Simulation summary

Compound, Symmetry, Theory, Result
Na4In3AlS8, R-3m, r²SCAN + spin-orbit coupling, hole-band spin splitting 0.00 meV; α (VB spin splitting) 0.00 eV Å; conduction-band spin splitting 0.00 meV; spin-splitting strength α in the conduction band 0.00 eV Å
Cs3RbV2O7, C2/m, r²SCAN + spin-orbit coupling, hole-band spin splitting 0.00 meV; α (VB spin splitting) 0.00 eV Å; conduction-band spin splitting 0.00 meV; spin-splitting strength α in the conduction band 0.00 eV Å
K3La3ZrO8, R-3m, r²SCAN + spin-orbit coupling, hole-band spin splitting 0.00 meV; α (VB spin splitting) 0.00 eV Å; conduction-band spin splitting 0.00 meV; spin-splitting strength α in the conduction band 0.00 eV Å
CsInO2, I-42d, r²SCAN + spin-orbit coupling, hole-band spin splitting 0.00 meV; conduction-band spin splitting 0.00 meV
BaBAsS4, Pnma, r²SCAN + spin-orbit coupling, hole-band spin splitting 0.00 meV; α (VB spin splitting) 0.00 eV Å; conduction-band spin splitting 0.00 meV; spin-splitting strength α in the conduction band 0.00 eV Å
MoO3-II, -, r²SCAN + spin-orbit coupling, hole-band spin splitting 0.00 meV; α (VB spin splitting) 0.00 eV Å; conduction-band spin splitting 0.00 meV; spin-splitting strength α in the conduction band 0.00 eV Å
LiTl3F6, Fm-3m, r²SCAN + spin-orbit coupling, hole-band spin splitting 0.00 meV; α (VB spin splitting) 0.00 eV Å; conduction-band spin splitting 0.00 meV; spin-splitting strength α in the conduction band 0.00 eV Å
RbLiThS3, Cmcm, r²SCAN + spin-orbit coupling, hole-band spin splitting 0.00 meV; α (VB spin splitting) 0.00 eV Å; conduction-band spin splitting 0.00 meV; spin-splitting strength α in the conduction band 0.00 eV Å
La4Ga6O15, Ima2, r²SCAN + spin-orbit coupling, hole-band spin splitting 0.00 meV; conduction-band spin splitting 0.00 meV
SrC2O2N2, R3c, r²SCAN + spin-orbit coupling, hole-band spin splitting 0.00 meV; conduction-band spin splitting 0.00 meV
Nb3TeI3Cl4, P3m1, r²SCAN + spin-orbit coupling, hole-band spin splitting 0.00 meV; conduction-band spin splitting 2 meV; spin-splitting strength α in the conduction band 0.07 eV Å
Na4PoSe, P4/mmm, r²SCAN + spin-orbit coupling, hole-band spin splitting 0.00 meV; α (VB spin splitting) 0.00 eV Å; conduction-band spin splitting 0.00 meV; spin-splitting strength α in the conduction band 0.00 eV Å